First-principles data

Calculations on Sc6AsP2Sb2Bi (C2/m) with r²SCAN yield a unit cell volume of 540.4 Å³, a number of atoms in the cell of 24 and a volume per atom of 22.52 Å³.
With PET-OMat-S (machine-learned potential), we obtain for rhombohedral KNCO (R3m) a unit cell volume (hexagonal axes, 12 atoms) of 252.3 Å³.
With PBEsol, we obtain for Na6B2AsP3 (R3) a unit cell volume (hexagonal axes) of 814.8 Å³ and a number of atoms in the cell of 36.
With PBEsol, we obtain for tetragonal Co2PtNiAl2 (P4mm) a unit cell volume of 71.06 Å³ and a number of atoms in the cell of 6.
Calculations on ScTiP2 (I41/amd) with PET-OMAD-S (machine-learned potential) yield a unit cell volume of 260.7 Å³ and a number of formula units Z of 4.
Calculations on triclinic Lu3O4 (P-1) with r²SCAN yield a unit cell volume (Z = 4) of 422.8 Å³.
With PBEsol, we obtain for tetragonal SnSiS4 (I-4) a unit cell volume (12 atoms) of 294.4 Å³.
With PBEsol+D3, we obtain for trigonal TePCl (P3m1) a unit cell volume of 70.77 Å³, a number of formula units Z of 1 and a volume per atom of 23.59 Å³.
With PBEsol, we obtain for tetragonal Ti2Ni2In (P4_2/mnm) a unit cell volume (Z = 4) of 289.1 Å³ and a volume per atom of 14.46 Å³.
With Stillinger-Weber (force field), we obtain for tetragonal Hg3S2Se (P-4m2) a unit cell volume of 313.0 Å³ and a number of atoms in the cell of 12.
With LDA, we obtain for orthorhombic PbCd3SeTe3 (Pmm2) a unit cell volume of 274.8 Å³ and a number of atoms in the cell of 8.
With r²SCAN, we obtain for BaY4Sb12 (Im-3) a unit cell volume (Z = 2) of 1174 Å³ and a volume per atom of 34.54 Å³.